compound & symmetry & functional & result \\
\hline
Sc2SbS & R-3m, no. 166 & DFT (PBEsol) & unit cell volume (hexagonal axes, Z = 3) 245.3 Å³ \\
W2Cu & P-3m1, no. 164 & DFT (PBEsol) & unit cell volume 43.62 Å³; number of atoms in the cell 3 \\
La4PdAgAu2 & R-3m, no. 166 & DFT (r2SCAN) & unit cell volume (hexagonal axes, 24 atoms) 635.8 Å³ \\
hafnium nitride chloride & R-3m, no. 166 & HSE06+D3 & unit cell volume (hexagonal axes, Z = 6) 296.6 Å³ \\